Computed values

Sr2NdTaO6 in P21/c, Ta vacancy by r²SCAN with HSE06 band edges (remark: 4f levels left out) => (−3/−5) defect level above the top of the valence band 2.36 eV, (−3/−5) defect level below the bottom of the conduction band 2.91 eV
O57.14Al28.57Mg14.29 glass, interstitial Cu, mean over sites by r²SCAN (remark: the same calculation in HSE06 failed its lab check; a learned potential made the glass) => (+3/+2) defect level above the top of the valence band -0.74 eV, (+2/+1) defect level above the top of the valence band 0.98 eV, (+1/0) defect level above the top of the valence band 3.63 eV, acceptor ionization energy (0/−1) 3.18 eV, (+1/−1) defect level above the top of the valence band 3.40 eV